Computed values

r2SCAN meta-GGA predicts that CaNi5P2 [Immm] (remark: metallic, and in good metals electrons carry most of the heat) has a bulk-to-shear modulus ratio of 2.02, a longitudinal wave velocity of 6.18 km s⁻¹, a transverse elastic wave velocity vt of 3.38 km s⁻¹, an average speed of sound of 3.77 km s⁻¹, a Debye temperature of 479 K and a minimum lattice thermal conductivity κ_min of 1.3 W/m·K.